DFT results

NdVGe<sub>3</sub> in P6<sub>3</sub>/mmc, No. 194; PBEsol+DMFT at 600 K with a fixed double counting (remark: 4f levels left out); magnetic ions' share of the states at the poorer edge of the gap by DMFT, taken as 0 if there is no gap or a wide band sets it 0.00 %
SrMo<sub>2</sub>O<sub>4</sub> in I4<sub>1</sub>/amd, No. 141, u: 4.0, double counting: following, bands: r2scan, kelvin: 600; r2SCAN+DMFT at 600 K with U = 4 eV; magnetic ions' share of the states at the poorer edge of the gap by DMFT, taken as 0 if there is no gap or a wide band sets it 82 %
Fe<sub>2</sub>RuGe<sub>7</sub> in I4/mmm, No. 139, double counting: fixed, bands: r2scan, kelvin: 600; r2SCAN+DMFT at 600 K with a fixed double counting; magnetic ions' share of the states at the poorer edge of the gap by DMFT, taken as 0 if there is no gap or a wide band sets it 0.00 %
Fe3Co5 in Cmmm; r2SCAN+DMFT at 600 K with a fixed double counting; magnetic ions' share of the states at the poorer edge of the gap by DMFT, taken as 0 if there is no gap or a wide band sets it 0.00 %
Ti<sub>6</sub>Cr<sub>6</sub>SnGe<sub>5</sub> in P-62m, No. 189, double counting: fixed, bands: pbesol, kelvin: 600; PBEsol+DMFT at 600 K with a fixed double counting; magnetic ions' share of the states at the poorer edge of the gap by DMFT, taken as 0 if there is no gap or a wide band sets it 0.00 %
Fe6AlGe in P4/mmm; PBEsol+DMFT at 600 K with a fixed double counting; magnetic ions' share of the states at the poorer edge of the gap by DMFT, taken as 0 if there is no gap or a wide band sets it 0.00 %; mean lasting moment of the Fe atoms by DMFT 1.68 μB
NiPd<sub>2</sub>Hg in P4/mmm, No. 123, double counting: fixed, bands: r2scan, kelvin: 600; r2SCAN+DMFT at 600 K with a fixed double counting; magnetic ions' share of the states at the poorer edge of the gap by DMFT, taken as 0 if there is no gap or a wide band sets it 0.00 %
NiAs-type NiS, double counting: following, kelvin: 600; PBEsol+DMFT at 600 K; magnetic ions' share of the states at the poorer edge of the gap by DMFT, taken as 0 if there is no gap or a wide band sets it 0.00 %
FeGe<sub>2</sub> in I4/mcm, No. 140, double counting: fixed, kelvin: 600; r2SCAN+DMFT at 600 K with a fixed double counting; magnetic ions' share of the states at the poorer edge of the gap by DMFT, taken as 0 if there is no gap or a wide band sets it 0.00 %
Li2Mn2GaTe5 in P1, double counting: fixed, kelvin: 600; r2SCAN+DMFT at 600 K with a fixed double counting; magnetic ions' share of the states at the poorer edge of the gap by DMFT, taken as 0 if there is no gap or a wide band sets it 0.00 %
L10 MnPt; PBEsol+DMFT at 600 K with a fixed double counting; magnetic ions' share of the states at the poorer edge of the gap by DMFT, taken as 0 if there is no gap or a wide band sets it 0.00 %; mean lasting moment of the Mn atoms by DMFT 3.93 μB
Nb<sub>2</sub>MnCo<sub>3</sub> in P6<sub>3</sub>/mmc, No. 194, j: 0.7, double counting: fixed, bands: pbesol, kelvin: 600; PBEsol+DMFT at 600 K with J = 0.7 eV and a fixed double counting; magnetic ions' share of the states at the poorer edge of the gap by DMFT, taken as 0 if there is no gap or a wide band sets it 0.00 %
ZrMn6Sn6 in P6/mmm; r2SCAN+DMFT at 600 K with a fixed double counting; magnetic ions' share of the states at the poorer edge of the gap by DMFT, taken as 0 if there is no gap or a wide band sets it 0.00 %
TiMnH in P4/mmm, double counting: fixed, bands: pbesol, kelvin: 600; PBEsol+DMFT at 600 K with a fixed double counting; magnetic ions' share of the states at the poorer edge of the gap by DMFT, taken as 0 if there is no gap or a wide band sets it 0.00 %
Li3TiN2 in Ia-3, double counting: following, bands: pbesol, kelvin: 600; PBEsol+DMFT at 600 K; magnetic ions' share of the states at the poorer edge of the gap by DMFT, taken as 0 if there is no gap or a wide band sets it 0.00 %
NaY2RuO6 in P21/c, double counting: following, bands: pbesol, kelvin: 600; PBEsol+DMFT at 600 K; magnetic ions' share of the states at the poorer edge of the gap by DMFT, taken as 0 if there is no gap or a wide band sets it 50 %
Mg<sub>2</sub>RuO<sub>4</sub> in P4<sub>1</sub>22, No. 91, u: 4.8, double counting: following, bands: r2scan, kelvin: 600; r2SCAN+DMFT at 600 K with U = 4.8 eV; magnetic ions' share of the states at the poorer edge of the gap by DMFT, taken as 0 if there is no gap or a wide band sets it 76 %
W<sub>2</sub>MnB<sub>2</sub> in P4/mbm, No. 127, double counting: following, bands: r2scan, kelvin: 600; r2SCAN+DMFT at 600 K; magnetic ions' share of the states at the poorer edge of the gap by DMFT, taken as 0 if there is no gap or a wide band sets it 0.00 %
Rh<sub>3</sub>V<sub>2</sub>O<sub>10</sub> in P4<sub>2</sub>/mnm, No. 136, double counting: fixed, bands: r2scan, kelvin: 600; r2SCAN+DMFT at 600 K with a fixed double counting; magnetic ions' share of the states at the poorer edge of the gap by DMFT, taken as 0 if there is no gap or a wide band sets it 0.00 %
Fe3In3Sn4 in Im-3m; r2SCAN+DMFT at 600 K with a fixed double counting; magnetic ions' share of the states at the poorer edge of the gap by DMFT, taken as 0 if there is no gap or a wide band sets it 0.00 %
CaVN<sub>2</sub> in R-3m, No. 166, double counting: fixed, bands: r2scan, kelvin: 600; r2SCAN+DMFT at 600 K with a fixed double counting; magnetic ions' share of the states at the poorer edge of the gap by DMFT, taken as 0 if there is no gap or a wide band sets it 0.00 %
Fe<sub>5</sub>Ni<sub>7</sub> in C2/m, No. 12; PBEsol+DMFT at 600 K with a fixed double counting; magnetic ions' share of the states at the poorer edge of the gap by DMFT, taken as 0 if there is no gap or a wide band sets it 0.00 %; mean lasting moment of the Fe atoms by DMFT 2.19 μB
double perovskite strontium copper tellurate, double counting: following, kelvin: 600; r2SCAN+DMFT at 600 K; magnetic ions' share of the states at the poorer edge of the gap by DMFT, taken as 0 if there is no gap or a wide band sets it 49 %
Ti<sub>5</sub>Fe<sub>2</sub>AlC<sub>5</sub> in P4/mmm, No. 123, j: 0.6, double counting: fixed, bands: pbesol, kelvin: 600; PBEsol+DMFT at 600 K with J = 0.6 eV and a fixed double counting; magnetic ions' share of the states at the poorer edge of the gap by DMFT, taken as 0 if there is no gap or a wide band sets it 0.00 %